Computed values

When ω-zirconium (P6/mmm, #191) is calculated with r2SCAN, the average linear thermal expansion coefficient at 300 K is 6.8 ppm/°C, the average linear thermal expansion coefficient between 300 and 1000 K is 7.1 ppm/°C, the mean linear CTE at 300 K (full QHA) is 7.0 ppm/°C, the electronic contribution to the thermal expansion coefficient is 0.1 ppm/°C, the Gruneisen constant at 300 K is 1.11 and the isochoric temperature derivative of pressure at 300 K is 2.0 MPa/K. Measurements on Zr (P63/mmc) find a Grüneisen parameter of 0.771. Measurements on Zr (α (hexagonal), P63/mmc) find a linear thermal expansion coefficient of 5.8 10⁻⁶/K.